Li3InMn4Sn4 (space group I4mm, no. 107) was studied in HSE06, where its unit cell volume equals 531.4 Å³, its number of formula units Z equals 2 and its volume per atom equals 22.14 Å³.
Pb2Zn3S2Te3 (space group R3m, no. 160) was studied in r²SCAN+rVV10, where its unit-cell volume (hexagonal axes, 30 atoms) equals 905.9 Å³.
Within PET-OMat-S (machine-learned potential), PdCo3Si4 (space group Pm, no. 6) is found to have a cell volume of 100.6 Å³ and a number of formula units Z of 1.
La3CuSnSe7 (space group P63, no. 173) was studied in LDA, where its volume of the unit cell equals 600.8 Å³ and its number of atoms in the cell equals 24.
Within PBEsol, PdAgZnAl (space group F-43m) is found to have a cell volume (Z = 4) of 233.6 Å³.
HfZrSiGe (space group Pmm2, no. 25) was studied in PBE, where its unit cell volume equals 149.0 Å³ and its number of formula units Z equals 2.
Within SCAN+rVV10, ScZrCo4 (space group F-43m, no. 216) is found to have a cell volume V (24 atoms) of 310.4 Å³ and a volume per atom of 12.93 Å³.
NaLiSiH6 (space group F-43m, no. 216) was studied in MACE-MPA-0 (machine-learned potential), where its volume of the unit cell (Z = 4) equals 366.3 Å³ and its volume per atom equals 10.17 Å³.
Within r2SCAN, Yb3GeO (space group Pnma, no. 62) is found to have a unit cell volume of 406.2 Å³ and a number of formula units Z of 4.
HfMo2Ga2 (space group P4/mbm, no. 127) was studied in PET-MAD-S 1.6 (machine-learned potential), where its unit cell volume equals 162.1 Å³ and its number of formula units Z equals 2.
Within r2SCAN, SiN2 (space group Pa-3, no. 205) is found to have a cell volume (Z = 4) of 87.24 Å³.
Within PET-OMat-S (machine-learned potential), Ti2WCu (space group P4/mmm, no. 123) is found to have a unit cell volume of 61.73 Å³, a number of formula units Z of 1 and a volume per atom of 15.43 Å³.
Within r²SCAN+rVV10, Sc2Au3P4 (space group P1, no. 1) is found to have a conventional cell volume (72 atoms) of 1417 Å³ and a volume per atom of 19.68 Å³.
Within r2SCAN, CaCu5-type LaCu5 (space group P6/mmm) is found to have a unit cell volume (Z = 1) of 93.23 Å³.
Within r2SCAN, La4Ce7O20 (space group P-1, no. 2) is found to have a conventional cell volume (Z = 1) of 467.8 Å³.
Within PW91, beta-brass (CuZn) is found to have a volume of the conventional unit cell (Z = 1) of 25.34 Å³.
RuCu4Al5 (space group P4/mmm, no. 123) was studied in PBEsol, where its unit-cell volume equals 129.8 Å³ and its number of atoms in the cell equals 10.
Within r2SCAN, Al2GeS (space group I-42d, no. 122) is found to have a cell volume V (16 atoms) of 349.3 Å³ and a volume per atom of 21.83 Å³.
Within r2SCAN, Mg2SSe (space group P3m1, no. 156) is found to have a volume of the unit cell (4 atoms) of 97.31 Å³.
Within PBEsol, Ge2SnS2Te (space group I4/mmm, no. 139) is found to have a volume of the conventional unit cell (Z = 2) of 285.3 Å³.
Hf3GeO8 (space group P-4m2, no. 115) was studied in PET-OMat-S (machine-learned potential), where its unit-cell volume equals 133.5 Å³, its number of atoms in the cell equals 12 and its volume per atom equals 11.13 Å³.
Within PBEsol, AuO (space group I41/a, no. 88) is found to have a unit-cell volume of 448.1 Å³, a number of atoms in the cell of 32 and a volume per atom of 14.00 Å³.
Ba2Au4ZnIn3 (space group P-4m2, no. 115) was studied in r2SCAN, where its cell volume equals 256.4 Å³ and its number of atoms in the cell equals 10.
Within r2SCAN, NaMg2AlSe4 (space group I-42m) is found to have a unit-cell volume (16 atoms) of 420.2 Å³.
Within HSE12s+SOC, Sr10N4SeS3 (space group P1, no. 1) is found to have a unit cell volume of 454.2 Å³ and a number of formula units Z of 1.
HfTaC2 (space group P4/mmm, no. 123) was studied in LDA, where its cell volume V equals 44.86 Å³ and its number of atoms in the cell equals 4.
Within PBE, TiNb (space group Pm-3m) is found to have a unit cell volume of 34.88 Å³ and a number of formula units Z of 1.
Within PBEsol, GaSbO4 (space group P21/c) is found to have a unit cell volume (Z = 2) of 131.1 Å³.
Within r2SCAN, FeCo6Ga3 (space group P21/m, no. 11) is found to have a conventional cell volume (Z = 2) of 231.6 Å³ and a volume per atom of 11.58 Å³.
Within rev-vdW-DF2, gamma-N (remark: doubtful) is found to have a unit cell volume (4 atoms) of 81.59 Å³ and a volume per atom of 20.40 Å³.
Within PBE, PtGa2 (space group I4/mcm, no. 140) is found to have a cell volume V of 204.1 Å³ and a number of atoms in the cell of 12.
La2Cu2Sn (space group Immm, no. 71) was studied in BEEF-vdW, where its cell volume V equals 245.2 Å³ and its number of formula units Z equals 2.